Compound, Symmetry, Functional, Remark, Result
orthorhombic ordered Zr0.75Ti0.25Se2, Imm2, DFT (PBEsol), -, conventional cell volume (48 atoms) 1198 Å³; volume per atom 24.96 Å³
tetragonal BaSn2Bi2, I4/mmm, r2SCAN+rVV10, -, conventional cell volume 348.5 Å³; number of atoms in the cell 10
CsRb6KO, P1, DFT (r2SCAN), -, conventional cell volume 655.6 Å³; number of atoms in the cell 9; volume per atom 72.84 Å³
ideal beta-cristobalite GeO2, Fd-3m, DFT (LDA), doubtful, cell volume (24 atoms) 503.1 Å³